## SnC (space group P6$_3$mc)
PBE results
volume of the conventional unit cell (8 atoms): 130.9 Å³

## NiAu$_3$ (space group C2/m)
r2SCAN results
volume of the conventional unit cell (8 atoms): 127.3 Å³

## Mg2HfZrO6 (space group P4/mmm)
PBEsol results
unit cell volume: 133.9 Å³
number of formula units Z: 1
volume per atom: 13.39 Å³

## Pd2Si (space group Pnnm)
PET-OMat-S (machine-learned potential) results
remark: doubtful: it relaxed to a cell whose proportions differ from the given one's by over 8%
volume of the unit cell (6 atoms): 91.79 Å³

## NiSe$_2$ (space group P$\bar{3}$m1)
rVV10 results
unit-cell volume (3 atoms): 57.15 Å³

## TlAuI2 (space group Pnnm)
HSE06 results
unit cell volume (8 atoms): 367.9 Å³

## Sm$_3$TiBi$_5$ (space group P6$_3$/mcm)
r2SCAN+rVV10 results
cell volume V (18 atoms): 498.6 Å³
volume per atom: 27.70 Å³

## NbPt$_5$Zn$_2$ (space group I4/mmm)
PBEsol results
volume of the conventional unit cell (Z = 2): 235.6 Å³

## B1 CdS
TM results
unit cell volume: 159.9 Å³
number of formula units Z: 4
volume per atom: 19.99 Å³

## Tm$_3$Ni$_6$Sn$_5$ (space group Immm)
PBE results
unit-cell volume (Z = 2): 507.6 Å³

## Rb$_2$Eu$_2$OTe$_2$ (space group I4/mmm)
r2SCAN+rVV10 results
conventional cell volume: 453.7 Å³
number of formula units Z: 2

## Sc$_2$InYN$_4$ (space group P4mm)
r2SCAN results
cell volume V (Z = 1): 101.2 Å³

## NaCrS$_2$ (space group P$\bar{3}$m1)
r2SCAN+rVV10 results
cell volume V: 71.00 Å³
number of formula units Z: 1
volume per atom: 17.75 Å³

## LiCuO$_2$ (space group P4$_1$2$_1$2)
r2SCAN+rVV10 results
volume of the unit cell (Z = 8): 278.1 Å³
volume per atom: 8.690 Å³

## CuGa$_2$O$_2$(AsO$_4$) (space group C2/c)
HSE06 results
unit cell volume (40 atoms): 788.8 Å³

## ordered Ta$_{0.5}$Nb$_{0.5}$C (space group P4/mmm)
LDA results
volume of the unit cell (4 atoms): 43.38 Å³
volume per atom: 10.84 Å³

## Si (space group Ia$\bar{3}$)
EDIP (force field) results
unit cell volume (16 atoms): 299.3 Å³

## RbOsF$_6$ (space group R$\bar{3}$m)
HSE06 results
unit cell volume (hexagonal axes, 24 atoms): 423.9 Å³
volume per atom: 17.66 Å³

## In$_5$GaPSbAs$_4$ (space group Cm)
SevenNet-l3i5 (machine-learned potential) results
unit cell volume (24 atoms): 699.8 Å³

## LiMgPdBi (space group F-43m)
r2SCAN results
cell volume V (Z = 4): 296.6 Å³

## Cd3ZnS4 (space group Pmm2)
PBEsol results
cell volume: 186.1 Å³
number of formula units Z: 1

## (NH4)6Sb4(SO4)3F12 (space group P3)
r2SCAN+D4 results
unit-cell volume (Z = 3): 1839 Å³

## CoCr$_2$Se$_4$ (space group C2/m)
MACE-MPA-0 (machine-learned potential) results
unit cell volume: 259.1 Å³
number of formula units Z: 2

## Be$_6$NiZn (space group R$\bar{3}$m)
PET-OMat-S (machine-learned potential) results
cell volume V (hexagonal axes, Z = 3): 214.7 Å³